* trigonal SnMo₄S₃Se₇ [#156]: HSE06 calculated band gap Eg 0.0 eV